Compound & Symmetry & Method & Result \\
\hline
MnPW & #62 & r2SCAN & volume of the unit cell 151.0 Å³; number of atoms in the cell 12 \\
Co$_{3}$S$_{4}$V & #215 & PET-OMat-S (machine-learned potential) & volume of the unit cell 141.8 Å³; number of formula units Z 1 \\
As$_{4}$Co$_{6}$In & #187 & r2SCAN & volume of the unit cell 145.2 Å³; number of atoms in the cell 11; volume per atom 13.20 Å³ \\
Al$_{4}$Ba$_{6}$La$_{2}$O$_{15}$ & #9 & r2SCAN & volume of the unit cell 1672 Å³; number of atoms in the cell 108 \\